Compound  Space group  Theory  Electron-phonon coupling strength calculated with r2SCAN at a hole concentration of 0.05 per atom  Logarithmic average phonon frequency ω_log at 0.05 holes per atom in r2SCAN [meV]  Superconducting critical temperature Tc at a hole doping of 0.05 per atom (anisotropic theory, r2SCAN) [K]  Superconducting Tc at 0.05 holes/atom (r2SCAN) [K]
ordered In₀.₅Ga₀.₅As₀.₅P₀.₅  R3m, No. 160  DFT (r2SCAN)  0.235  11.7  0.0  0.0